Task: estimate the r2SCAN+rVV10 result for RbMn4SbTe3 [Cmcm].
Answer: net magnetic moment per formula unit 0.00 μB

Q: What does r²SCAN give for NaPo6Te2 [R-3, no. 148]?
A: The net magnetic moment per formula unit is 0.00 μB.

Task: estimate the PBE result for stannite CdCu2GeS4.
Answer: net magnetic moment per formula unit 0.00 μB

Q: What does r²SCAN give for IrNi2Nb [Cmcm, no. 63]?
A: The net magnetic moment per formula unit is 0.00 μB.

Q: What does r²SCAN give for Zr4Fe6RuAl [P-3m1]?
A: The net magnetic moment per formula unit is 0.00 μB.

Q: What does r²SCAN give for Bi3O4Cl [I23, no. 197]?
A: The net magnetic moment per formula unit is 0.00 μB.

Task: estimate the PBEsol result for Ga2MnSe4 [I-42m, no. 121] (remark: not the ground state).
Answer: net magnetic moment per formula unit 5.00 μB

Task: estimate the r2SCAN+rVV10 result for Sn4La10O3 [I4/mmm, no. 139].
Answer: net magnetic moment per formula unit 0.00 μB

Task: estimate the r²SCAN result for TaAuLi2Te4 [P-42m, no. 111].
Answer: net magnetic moment per formula unit 0.00 μB

Task: estimate the HSE06 result for GaSbO4 [Cmmm, no. 65].
Answer: net magnetic moment per formula unit 0.00 μB

Task: estimate the r²SCAN result for LaY2AuO6 [P-1].
Answer: net magnetic moment per formula unit 0.00 μB

Q: What does HSE06 give for BeCO3 [R3]?
A: The net magnetic moment per formula unit is 0.00 μB.

Q: What does r²SCAN give for Bi2Nb4Ta9K [P4/nmm, no. 129]?
A: The net magnetic moment per formula unit is 0.00 μB.

Task: estimate the r²SCAN result for Ag2NaF4 [I4_1/amd, no. 141].
Answer: net magnetic moment per formula unit 1.00 μB

Q: What does HSE06 give for V3Hg [Pm-3n] (remark: another spin order may be lower)?
A: The net magnetic moment per formula unit is 3.06 μB.

Q: What does PBE give for CaCs2F4 [I4/mmm, no. 139]?
A: The net magnetic moment per formula unit is 0.00 μB.

Q: What does BLYP give for FeSn2 [I4/mcm] (remark: not the ground state)?
A: The net magnetic moment per formula unit is 1.58 μB.

Task: estimate the r2SCAN+U result for VSc3O6 [R-3, no. 148].
Answer: net magnetic moment per formula unit 2.0 μB

Q: What does r2SCAN+rVV10 give for Zn2CdCaSe4 [I-42m, no. 121]?
A: The net magnetic moment per formula unit is 0.00 μB.

Q: What does r²SCAN give for VCuK2Se4 [Fddd, no. 70]?
A: The net magnetic moment per formula unit is 0.00 μB.

Q: What does PBE give for D03 Fe3Si?
A: The net magnetic moment per formula unit is 5.01 μB.

Task: estimate the r2SCAN+rVV10 result for UScTe3 [Cmcm, no. 63].
Answer: net magnetic moment per formula unit 2.97 μB

Q: What does HSE06 give for CdCa2Sb2 [Cmc2_1, no. 36]?
A: The net magnetic moment per formula unit is 0.00 μB.

Task: estimate the PBEsol result for Al3Ir2Mn [P4/mmm, no. 123] (remark: other calculations of this phase find no net moment).
Answer: net magnetic moment per formula unit 1.58 μB

Q: What does r²SCAN give for CoZrBC [P4/nmm, no. 129]?
A: The net magnetic moment per formula unit is 0.10 μB.

Q: What does PBEsol give for 4H-MnSrO3 (remark: not the ground state)?
A: The net magnetic moment per formula unit is 3.00 μB.

Task: estimate the r²SCAN result for Nd2O2CN2 [P-3m1, no. 164] (remark: 4f moments left out).
Answer: net magnetic moment per formula unit 0.00 μB

Task: estimate the r2SCAN+rVV10 result for Rb3Mo2Cl9 [R3m].
Answer: net magnetic moment per formula unit 0.00 μB

Task: estimate the RPBE result for CoPd [P3m1] (remark: another spin order may be lower).
Answer: net magnetic moment per formula unit 2.14 μB

Q: What does mBJ give for MnPbBaO4 [I4mm, no. 107]?
A: The net magnetic moment per formula unit is 0.00 μB.

Task: estimate the r2SCAN+rVV10 result for orthorhombic perovskite YLaO3.
Answer: net magnetic moment per formula unit 0.00 μB

Task: estimate the r2SCAN+rVV10 result for Be4CaCN2 [P4/mmm, no. 123].
Answer: net magnetic moment per formula unit 0.00 μB